Simulation summary

HfAu4Zn2 in R-3m | r2SCAN meta-GGA | unscreened plasma energy of free electrons: 5.28 eV | least unscreened plasma energy over polarisations: 4.13 eV | lowest plasmon: 11.82 eV | plasmonic quality −ε1/ε2 at 633 nm: 0.50 | sunlight absorbed by an opaque piece: 31 % | daylight through a 10 nm film: 26 %
Ca6Au5As in Immm | r2SCAN meta-GGA | unscreened plasma energy of free electrons: 3.82 eV | least unscreened plasma energy over polarisations: 2.96 eV | lowest plasmon: 10.74 eV | plasmonic quality −ε1/ε2 at 633 nm: 0.39 | sunlight absorbed by an opaque piece: 41 % | daylight through a 10 nm film: 38 %